Calculated properties

(11-20)-oriented MgMnTi2O6 surface (R3), on: cation by r2SCAN+U (remark: with the H2O split) -> adsorption energy of H2O on a metal or metalloid ion -1.67 eV, adsorption energy of CO on a metal or metalloid ion less that of H2O 1.10 eV